Computed values

## rhombohedral GaScO3 (space group R3c, No. 161)
DFT (PBEsol) results
conventional cell volume (hexagonal axes): 318.6 Å³
number of atoms in the cell: 30

## Ti6Zn5In (space group Immm)
DFT (r2SCAN) results
unit cell volume: 384.7 Å³
number of formula units Z: 2

## La2FeRhTe6 (space group P-1)
r2SCAN+rVV10 results
unit cell volume: 569.0 Å³
number of formula units Z: 2

## monoclinic HgCd2Se3 (space group Cc, No. 9)
Stillinger-Weber (force field) results
volume of the unit cell (24 atoms): 668.1 Å³